We ran r2SCAN on the (001) fcc copper surface (19.6 Å thin film) and found that its surface energy is 1.76 J/m². Measurements on Cu (fcc, Fm-3m) find a mean surface energy of 1.75 J/m². We ran PET-OMat-S (machine-learned potential) on a (10-10)-oriented surface of TiMoN2 (titanium molybdenum nitride) (P-3m1, no. 164) (4.9 Å thin film) and found that its surface energy is 1.51 J/m². When the (11-20) Zn2SeTe surface (R3m, no. 160) (8.4 Å thin film) is calculated with SevenNet-l3i5 (machine-learned potential), the surface energy is 0.24 J/m². We ran PBE on the (10-13) surface of BaYGa4 (P6/mmm) and found that its surface energy is 0.76 J/m². We ran r2SCAN on a (520)-oriented surface of CaPtSi (calcium platinum silicide) (P2_13, no. 198) and found that its surface energy is 1.30 J/m². We ran PBE on the (110) surface of Li2GeO3 (Cmc21) (9.5 Å film) (remark: doubtful: it includes the strain energy of another functional's geometry) and found that its surface energy is 0.84 J/m². We ran r2SCAN on the (10-11) surface of Ba2SrPt2 (R-3) and found that its surface energy is 0.43 J/m². We ran r²SCAN+rVV10 on a (110)-oriented surface of Zr-W-Tc compound Zr2WTc (Fm-3m, no. 225) and found that its surface energy is 2.46 J/m². We ran PBE on a (0001)-oriented surface of CsPt2Ge (cesium platinum germanide) (R-3m, no. 166) and found that its surface energy is 0.28 J/m². When a (001)-oriented surface of Tl2MgF4 (thallium magnesium fluoride) (I4/mmm, no. 139) is calculated with r²SCAN+rVV10, the surface energy is 0.21 J/m². When the (11-1) surface of WSiO5 (Cc) is calculated with r²SCAN+rVV10 (remark: may be polar), the surface energy is 0.87 J/m². We ran rigid-ion Morse (force field) on the (001) lithium metaaluminate surface (P4_12_12, no. 92) (6.3 Å thin film) and found that its surface energy is 1.98 J/m².